Formula, Symmetry, System, Method, Remark, Result
La4O4Se3, Amm2, "(010) surface, ending in Se (out of La4O4Se3) over La4O4Se (out of La4O4Se3) and La4O4Se3, from the bulk band edges", DFT-HSE06, -, surface ionization energy 5.3 eV
rock-salt SrS, -, "(210) surface plane, outermost layer SrS, subsurface SrS, from the bulk band edges", r2SCAN+rVV10, -, surface ionization energy 4.9 eV
SrAg2NiF6, #14, "(010) surface plane, outermost layer F, subsurface F and AgF, from the bulk band edges", r2SCAN+U, -, surface ionization energy 6.3 eV
Ag2GaAlS4, I-4, "(101) surface, ending in Ag over S, Ag, S and Ga, from the bulk band edges", DFT-HSE06, -, surface ionization energy 6.3 eV
BaCuO2(O2), #2, "(100) surface plane, outermost layer O, subsurface O and O, from the bulk band edges", DFT-r2SCAN, -, surface ionization energy 5.1 eV
Hf3TiS8, -, "2D sheet, constrained to the Hf3TiSe8 lattice", HISS, -, ionization energy 7.6 eV
Cs3Tl2Cl9, #167, "(01-12) surface plane, outermost layer half a layer of CsCl, subsurface 2 Cl, from the bulk band edges", DFT-HSE06, -, surface ionization energy 7.8 eV
beta-As2Te3, R-3m, "sheet, 3 layers", HISS+SOC, -, surface ionization energy 4.9 eV
KH2PO2, #15, "(110) surface plane, outermost layer H, subsurface HPO, from the bulk band edges", DFT-HSE06, -, surface ionization energy 7.1 eV
Mg2HgCdSe4, I-42m, "(110) surface, ending in Mg2Se2 over HgCdSe2, from the bulk band edges", r2SCAN+rVV10, -, surface ionization energy 6.0 eV
AlCl3, #12, "(001) surface plane, outermost layer 3 Cl, subsurface 2 Al, from the bulk band edges", r2SCAN+rVV10, -, surface ionization energy 8.1 eV
Cu10Hg3Zn2Sn5S20, #5, "(001) surface plane, outermost layer Hg, subsurface S, Cu, S, Sn and S, from the bulk band edges", DFT-HSE06, -, surface ionization energy 5.8 eV
C4H6DyFO6, #12, "(11-1) surface plane, outermost layer half a layer of H4O2, subsurface H, from the bulk band edges", r2SCAN+rVV10, 4f levels left out, surface ionization energy 7.1 eV
IrF5, #15, "(110) surface plane, outermost layer F, subsurface F and F, from the bulk band edges", DFT-HSE06, -, surface ionization energy 9.8 eV
chalcopyrite ZnGeSb2, -, "(110) surface plane, outermost layer ZnGeSb2, subsurface ZnGeSb2, from the bulk band edges", DFT-HSE06, -, surface ionization energy 4.8 eV
Ba2InRuO6, #225, "(100) surface plane, outermost layer O, subsurface 2 Ba, from the bulk band edges", DFT-r2SCAN, -, surface ionization energy 3.3 eV